## NaSrScF6 [P312]
PET-MAD-S 1.6 (machine-learned potential) results
cell volume (9 atoms): 139.0 Å³

## HfWO4 [Pc]
DFT-PBE results
unit cell volume: 133.7 Å³
number of formula units Z: 2

## Pd4In [Imma]
DFT-PBEsol results
unit cell volume (20 atoms): 312.5 Å³

## SmAl4C3N [C2/m]
revTPSS results
cell volume: 442.1 Å³
number of atoms in the cell: 36

## Ta15SnGeC14 [P3m1]
DFT (r2SCAN) results
conventional cell volume: 371.4 Å³
number of atoms in the cell: 31

## skutterudite CoAs3 [Im-3]
DFT (r2SCAN) results
volume of the unit cell (32 atoms): 552.3 Å³

## gallium monoarsenide (GaAs)
DFT-PBEsol results
unit-cell volume: 181.7 Å³
number of atoms in the cell: 8

## Sr2Ni2SiGe5 [Amm2]
DFT-PBEsol results
unit-cell volume: 366.2 Å³
number of atoms in the cell: 20

## Pb2ZnWO6 [Fm-3m]
DFT (r2SCAN) results
volume of the conventional unit cell: 513.9 Å³
number of atoms in the cell: 40
volume per atom: 12.85 Å³

## skutterudite LaOs4Sb12
hybrid DFT (HSE06) results
unit cell volume (34 atoms): 807.2 Å³

## Cs3KS2 [P-4m2]
PET-OMAD-S (machine-learned potential) results
volume of the conventional unit cell: 243.8 Å³
number of atoms in the cell: 6

## Ni2Cu4Al9 [P-3m1]
DFT (r2SCAN) results
unit-cell volume (Z = 1): 212.2 Å³